DFT results

Q: What does isotropic Eliashberg theory in PBEsol give for monoclinic InGaPb2 (P2/c)?
A: The Tc (isotropic Migdal–Eliashberg) is 5.0 K.